First-principles data

Within HSE06 + spin-orbit coupling, Hg0.0625Zn0.9375Se0.1875Te0.8125/In0.375Al0.625P0.125Sb0.875 on InAs(110) is found to have a hole barrier from the first layer into the second of -0.638 eV, a calculated first layer's gap of 1.615 eV and a calculated second layer's gap of 1.103 eV. Within r2SCAN, Mg₄Au₅Sb (P4/mmm, #123) is found to have a shear modulus of 19.3 GPa, a Young's modulus of 54.1 GPa, a Poisson ratio of 0.40, a density of 10.8 g/cm³, a hydrostatic bulk modulus of 89.0 GPa and a universal anisotropy index of 1.5. Na₄MgSi₂Te₆ (C2, #5) was studied in r2SCAN+rVV10, where its energy above hull equals 0.0 meV/atom, its cohesive energy equals 3.17 eV/atom, its density equals 4.13 g/cm³ and its formation energy with spin-orbit coupling equals -0.781 eV/atom. Ti₆Ni₅Cu (P1̄, #2) was studied in r2SCAN, where its mean Bader basin volume (Ti) equals 10.4 Å³, its mean Bader basin volume (Ni) equals 16.7 Å³ and its mean Bader basin volume (Cu) equals 16.3 Å³.